First-principles data

When Ba2SrZn3O6 (C2) is calculated with DFT (r2SCAN), the average high-frequency dielectric constant is 3.807 and the direction-averaged n(0) is 1.951.
When BeZnSe2 (Cm) is calculated with r2SCAN+D3(BJ)-ATM, the average high-frequency dielectric constant is 5.986 and the direction-averaged n(0) is 2.447.
When ZrTiGe2O8 (Immm) is calculated with r2SCAN+D3(BJ)-ATM, the average high-frequency dielectric constant is 4.914 and the direction-averaged n(0) is 2.217.
We ran DFT (r2SCAN) on CsK2Ac3Te6 (cesium potassium actinium telluride) (C2/m) and found that its average high-frequency dielectric constant is 5.081 and its direction-averaged n(0) is 2.254.